Computed values

DFT-r2SCAN gives ZnHf<sub>4</sub>C<sub>2</sub>N (space group R-3m) an average Bader volume of Hf of 12.4 Å³, an average Bader volume of Zn of 21.8 Å³, an average Bader volume of C of 13.6 Å³ and an average Bader volume of N of 12.7 Å³.
DFT-r2SCAN gives In<sub>2</sub>SrBa (space group Fm-3m) a σ<sub>abs</sub>/V for a small spherical nanoparticle in water at λ = 400–700 nm of 30 μm²/μm³ and a σ<sub>abs</sub>/V for a small spherical nanoparticle in water at λ = 700–1350 nm of 7.6 μm²/μm³.
DFT-r2SCAN predicts that Ga<sub>2</sub>Ru (space group Fddd) (300 K) has a third-order force as a percentage of the second-order force for classical thermal displacements of 14, a 4ph percentage of the scattering rate of heat-carrying modes of 7 and a tunnelling contribution as a percentage of thermal conductivity of 3.
DFT-r2SCAN gives Co<sub>2</sub>Ti<sub>3</sub>Zr<sub>4</sub> (space group C2/m) an unscreened Drude plasma energy of 2.58 eV, a lowest bare plasma energy over all polarisations of 1.98 eV, a lowest plasmon energy of 16.35 eV, a plasmonic quality factor −ε<sub>1</sub>/ε<sub>2</sub> at 633 nm of 0.02, a solar absorptance at zero transmittance of 39 % and a luminous transmittance of a 10 nm thick film of 19 %.
r2SCAN+rVV10 gives NaCl-type YbTe (remark: the same as without the splitting, since it is a metal in r²SCAN+rVV10) an ω<sub>max</sub>(Γ) with LO-TO splitting of 123 cm^-1. As measured, YbTe (Fm-3m) has a zone-centre LO phonon of 145 cm⁻¹ (IR).
SCAN gives GaCl<sub>3</sub> (space group C2/m) a cell parameter a of 12.251 angstrom, a cell parameter along the b axis of 6.858 angstrom, a cell length c of 7.096 angstrom and an angle between the a and c axes of 126.31 degrees.
PET-OMat-S+D3(BJ) (machine-learned potential) gives Ag2InAlTe4 (space group I-4) a formation energy of -0.23 eV per atom.
r2SCAN+SOC predicts that CdAg<sub>2</sub>GeTe<sub>4</sub> (space group I-42m) has a volume of 32.3 Å3/atom.
DFT-r2SCAN predicts that GaIr<sub>2</sub>BaGe (space group P4/nmm) has a σ<sub>abs</sub>/V for a small spherical nanoparticle in water at λ = 400–700 nm of 16 μm²/μm³ and a σ<sub>abs</sub>/V for a small spherical nanoparticle in water at λ = 700–1350 nm of 5.7 μm²/μm³.
DFT-r2SCAN predicts that α-TeO<sub>2</sub> has a longitudinal e<sub>max</sub> of 0.00 C/m2, an effective d<sub>33</sub> along the optimum direction of 0.0 pC/N, a largest shear component of the piezoelectric strain tensor of 9.4 pC/N, a magnitude of the hydrostatic piezoelectric coefficient d<sub>h</sub> of 0.0 pC/N, a longitudinal g<sub>max</sub> of 0.0 mV m/N and a largest squared thickness coupling factor of 0.0 %.
r2SCAN+rVV10 gives C<sub>14</sub>H<sub>11</sub>O<sub>4</sub>Rb (space group C2/c) a m*<sub>DOS</sub>,h of 3.4 m0, a VB effective density of states at 300 K of 1.6e+20 cm^-3 and an energy separation between the two highest valence bands of 0.00 eV.
r2SCAN+U+rVV10 predicts that KFeBr₃ (space group Pnma) (temperature: 300 K) has a median phonon group velocity (heat-carrying modes, minimum-κ direction) of 1.4 km s⁻¹ and a median phonon lifetime (heat-carrying modes, minimum-κ direction) of 9.1 ps.
r2SCAN+D3(BJ) predicts that a freestanding sheet of Nb<sub>2</sub>PtSe<sub>6</sub> (space group C2/m) (2-layer slab) has an energy of cleavage of 0.47 J/m^2.
DFT-r2SCAN gives GaMoNb<sub>3</sub> (space group Imma) a formation energy of -0.18 eV per atom.
DFT-r2SCAN gives CuAu-type GaInAs<sub>2</sub> a conduction band edge slope dE_c/dT at 300 K with fixed lattice parameters of -0.05 meV/K, a ZPR_c at fixed lattice constants of -7 meV and a CB edge energy shift ΔE<sub>c</sub> at 300 K excluding lattice expansion of -18 meV.
DFT-HSE06 predicts that double perovskite TmSr<sub>2</sub>SbO<sub>6</sub> has a high-frequency dielectric constant of 3.57, a RI of 1.89, a birefringence δ of 0.008, an optical reflectivity at photon energies below E<sub>g</sub> of 0.095 and an electronic polarizability of 15.2 Å³ per formula unit.
DFT-r2SCAN gives AlMgCa<sub>6</sub> (space group I4/mmm) a Ca–Al nearest-neighbor distance of 3.32 angstrom, a Ca–Mg nearest-neighbor distance of 3.32 angstrom and a shortest Ca–Ca bond length of 3.82 angstrom.
DFT-r2SCAN gives GaIrGe<sub>2</sub> (space group Cmcm) a 5d-projected local density of states at the Fermi level per eV per iridium atom of 0.25, a 4s-projected local density of states at the Fermi level per eV per gallium atom of 0.012, a 4p-projected local density of states at the Fermi level per eV per gallium atom of 0.10, a 4s-projected local density of states at the Fermi level per eV per germanium atom of 0.10 and a 4p-projected local density of states at the Fermi level per eV per germanium atom of 0.078.
r2SCAN + SOC predicts that CeCaK<sub>2</sub>F<sub>8</sub> (space group I-4m2) has a valence-band spin splitting Δ<sub>v</sub> of 0.00 meV and a spin splitting of the conduction band of 1 meV.
DFT-r2SCAN predicts that Ba2RhPt3Sb4 (space group P-4m2) has a volume of 24.1 Å3/atom.
DFT-r2SCAN predicts that SnPd<sub>3</sub> (space group P6<sub>3</sub>/mmc) (at the lattice parameters of Ag<sub>3</sub>Sn) has an average nearest-neighbour interatomic distance of 2.953 angstrom and a mean Pd-site bond distance (CN = 12) of 2.990 angstrom.
RS-DDH predicts that InGaAl2O6 (space group R3m) has a theoretical largest E<sub>g</sub> near the Fermi energy of 5.056 eV and a theoretical E<sub>LUMO</sub> − E<sub>HOMO</sub> of 5.056 eV.
r2SCAN+rVV10 gives MgCdSb4 (space group F222) (temperature: 300) a largest principal value of the r2SCAN BTE lattice thermal conductivity tensor at 300 K of 2.90 W/m-K, an isotope-pure κ<sub>ph</sub> at T = 300 K, averaged over directions (BTE, r2SCAN) of 2.39 W/m-K, a four-phonon (4ph) share of scattering among the phonons responsible for heat transport at 300 K from the Peierls–Boltzmann equation in r2SCAN of 13.9 %, a phonon mean free path at which the normalized cumulative κ<sub>L</sub> reaches 0.5 (BTE with r2SCAN, T = 300 K) of 48.8 nm, a phononic thermal conductivity κ<sub>ph</sub> parallel to the crystallographic a axis at 300 K from the BTE at the r2SCAN level of 1.71 W/m-K and a κ<sub>ph</sub>(300 K) parallel to b from the Peierls–Boltzmann equation at the r²SCAN level of 2.49 W/m-K.
DFT-PBEsol predicts that an Al<sub>2</sub>NiLu(0 0 1) slab (space group Cmcm) (d<sub>slab</sub> = 6.8 Å) has a D(E) averaged from about 0.2 eV below to about 0.2 eV above E<sub>F</sub> of 0.742 states/eV per atom.
DFT-r2SCAN gives Ir<sub>3</sub>GdB<sub>2</sub> (space group P6/mmm) an Ir–B nearest-neighbor distance of 2.19 angstrom and a shortest Gd–Gd bond length of 2.95 angstrom.
DFT-r2SCAN predicts that Rh and Si on each other's sites in ScRh3Si7 (space group R-3c) (charge: 0) has a close anti-site pair energy of 2.25 eV.
r2SCAN+U gives FeCaP<sub>2</sub>O<sub>7</sub> (space group P-1) an E above hull of 0.0 meV atom⁻¹ and a calculated density of 3.53 g/cm3.
r2SCAN+rVV10 predicts that Ca4SnSe5 (space group C2/m) has a Sn-site V<sub>zz</sub> of 0.50 ×10²¹ V/m² and a quadrupole asymmetry parameter for tin of 0.49.
DFT-r2SCAN predicts that painite (CaAl<sub>9</sub>ZrO<sub>18</sub>B) has an occupation n_3p per Al atom of 0.7, an Al 3p-band center vs. VBM (occupied states) of -3.59 eV, an occupation n_4d per Zr atom of 1.8, a Zr 4d-band center vs. VBM (occupied states) of -3.25 eV, an occupation n_2p per B atom of 1.0 and a B 2p-band center vs. VBM (occupied states) of -5.31 eV.
PET-OMat-S (machine-learned potential) predicts that Zn3Ag (space group Cmmm) (remark: without LO-TO splitting) has a top zone-centre optical mode of 187 cm^-1.
HSE06 + SOC predicts that electrons in MgAl2Te4 (space group I-4) has a (S²σ/τ)_max at T = 300 K of 15 ×10¹⁰ W/(m K² s), a (S²σ/τ)_max at T = 600 K of 48 ×10¹⁰ W/(m K² s) and a (S²σ/τ)_max at T = 900 K of 85 ×10¹⁰ W/(m K² s).
DFT-r2SCAN gives K2Pb2Ti2O7 (space group P-3) a Ti-site V<sub>zz</sub> of 3.65 ×10²¹ V/m², a quadrupole asymmetry parameter for titanium of 0.00, a magnitude of C<sub>Q</sub>(Ti) of 21.8 MHz and a highest Ti NQR frequency of 4.67 MHz.